r2SCAN predicts that Ti2TaTl (Fm-3m, No. 225) has a net magnetic moment of 0.00 μB/formula unit.

HSE06 predicts that Co2Pt2NiAl (C2/m, No. 12) (remark: another spin order may be lower) has a net magnetic moment of 5.11 μB/formula unit.

r2SCAN predicts that anatase TiO2 (I41/amd) has a net magnetic moment of 0.00 μB/formula unit.

TASK predicts that CeZrSbO6 (P312, No. 149) (remark: another spin order may be lower) has a net magnetic moment of 0.99 μB/formula unit.

r2SCAN gives Fe5Ga3 (Cmmm, No. 65) a net magnetic moment of 13.05 μB/formula unit.

HSE06 predicts that AgMn2GaSe4 (I-42m) (remark: not the ground state) has a net magnetic moment of 10.0 μB/formula unit.

HSEsol predicts that Cs2CuSb (P3_121, No. 152) has a net magnetic moment of 0.00 μB/formula unit.

r2SCAN predicts that YbVO3 (Pnma, No. 62) has a net magnetic moment of 1.0 μB/formula unit.

PBE gives Mn3GaP (Pm-3m, No. 221) (remark: not the ground state) a net magnetic moment of 9.88 μB/formula unit.

rev-vdW-DF2 gives PbSc2Br4Cl4 (P2, No. 3) a net magnetic moment of 0.00 μB/formula unit.

vdW-DF3-opt2 gives B2 HfRu (Pm-3m) a net magnetic moment of 0.00 μB/formula unit.

r²SCAN+U predicts that Li4Cu3NiO7F (R3m, No. 160) has a net magnetic moment of 0.00 μB/formula unit.

PBEsol gives LuB2C2 (P4/mbm, No. 127) a net magnetic moment of 0.00 μB/formula unit.

r2SCAN predicts that La2CoZn4 (P4/nmm) has a net magnetic moment of 0.00 μB/formula unit.

r2SCAN predicts that Zr2OsN2 (I4/mmm, No. 139) has a net magnetic moment of 0.00 μB/formula unit.

r²SCAN+U predicts that CeAc2CrO6 (Fm-3m) has a net magnetic moment of 0.00 μB/formula unit.

r2SCAN predicts that MnBrF (Pmmn) has a net magnetic moment of 0.00 μB/formula unit.

r2SCAN gives Hf5SiN3 (P6_3mc, No. 186) a net magnetic moment of 0.00 μB/formula unit.

PBEsol gives ThNiAl2 (Pmma) a net magnetic moment of 0.00 μB/formula unit.

HSE12 gives Mg3MnO4 (I4/mmm, No. 139) (remark: not the ground state) a net magnetic moment of 5.00 μB/formula unit.

LDA gives Ti3CuAl2 (P2/m, No. 10) a net magnetic moment of 0.00 μB/formula unit.

r2SCAN gives Y12Co6Ge (Im-3, No. 204) a net magnetic moment of 0.51 μB/formula unit.

rSCAN gives Li4CoSn2S7 (C2, No. 5) (remark: another spin order may be lower) a net magnetic moment of 3.00 μB/formula unit.

HSE06 gives Fe7Ni3 (C2/m, No. 12) a net magnetic moment of 22.65 μB/formula unit.